Simulation summary

orthorhombic YSc2Ir (Pnma, orthorhombic)
functional: r2SCAN meta-GGA
states at Fermi level with spin-orbit coupling: 0.96 per eV per atom
cohesive energy with spin-orbit coupling: 5.25 eV/atom

CoPdPt (Cmcm)
functional: r2SCAN meta-GGA
states at Fermi level with spin-orbit coupling: 0.70 per eV per atom

monoclinic HfZrTiNi2Pd2As4 (Pm, monoclinic)
functional: r2SCAN meta-GGA
states at Fermi level with spin-orbit coupling: 0.16 per eV per atom

tetragonal Ca7Ni4Sn13 (P4/m, tetragonal)
functional: r2SCAN meta-GGA
states at Fermi level with spin-orbit coupling: 0.42 per eV per atom

monoclinic AgSb2S4 (C2/c, monoclinic)
functional: r2SCAN meta-GGA
states at Fermi level with spin-orbit coupling: 0.35 per eV per atom

orthorhombic Pd2Pt5Ag (Pbam, orthorhombic)
functional: r2SCAN meta-GGA
states at Fermi level with spin-orbit coupling: 1.40 per eV per atom

monoclinic AgTeSe3 (C2/m, monoclinic)
functional: r2SCAN+rVV10
states at Fermi level with spin-orbit coupling: 0.06 per eV per atom

tetragonal La5Sn2As (I4/mcm, tetragonal)
functional: r2SCAN meta-GGA
states at Fermi level with spin-orbit coupling: 0.83 per eV per atom

Na2CaUTe4 (P2/m)
functional: r2SCAN+rVV10
states at Fermi level with spin-orbit coupling: 0.32 per eV per atom

LaBi3Mn4O12 (Pm)
functional: r2SCAN meta-GGA
states at Fermi level with spin-orbit coupling: 0.13 per eV per atom

Sr2Ag4InBi3 (P-4m2)
functional: r2SCAN+rVV10
states at Fermi level with spin-orbit coupling: 0.24 per eV per atom

tetragonal Pt5AuP (P4/mmm, tetragonal)
functional: r2SCAN meta-GGA
states at Fermi level with spin-orbit coupling: 0.64 per eV per atom

tetragonal FrKPo4 (P4/mmm, tetragonal)
functional: r2SCAN+rVV10
states at Fermi level with spin-orbit coupling: 0.39 per eV per atom

Mn3Au4 (I4/mmm)
functional: r2SCAN meta-GGA
states at Fermi level with spin-orbit coupling: 0.38 per eV per atom

monoclinic IrZn (C2/m, monoclinic)
functional: r2SCAN meta-GGA
states at Fermi level with spin-orbit coupling: 0.29 per eV per atom
cohesive energy with spin-orbit coupling: 4.16 eV/atom

tetragonal HfNi4Zn8 (I4/mmm, tetragonal)
functional: r2SCAN meta-GGA
states at Fermi level with spin-orbit coupling: 0.48 per eV per atom
cohesive energy with spin-orbit coupling: 3.02 eV/atom